First-principles data

Nb<sub>2</sub>VW<sub>3</sub> in P4/mmm, tetragonal; HSE; unit cell volume 95.36 Å³; number of atoms in the cell 6
ordered In<sub>0.2</sub>Al<sub>0.8</sub>As<sub>0.6</sub>Sb<sub>0.4</sub> in Imm2, orthorhombic; PET-OMAD-S (machine-learned potential); volume of the unit cell 526.4 Å³; number of atoms in the cell 20
CuIn<sub>2</sub>AsTe<sub>2</sub> in I-4m2, tetragonal; PBEsol+D3; unit-cell volume 347.4 Å³; number of atoms in the cell 12
disilver sulfide (Ag<sub>2</sub>S) in Pn-3m, cubic; r²SCAN (remark: doubtful); cell volume V 156.2 Å³; number of atoms in the cell 6